{"compound": "V₃Cr", "space_group": "P4/mmm, no. 123", "method": "PBEsol+DMFT", "electronic specific heat coefficient [mJ/(mol K²)]": 16.940}
{"compound": "Ni₅SnS₂", "space_group": "I4/mmm, no. 139", "system": "cell parameters taken from Ni₅GeS₂", "method": "PBEsol+DMFT", "electronic specific heat coefficient [mJ/(mol K²)]": 12.592}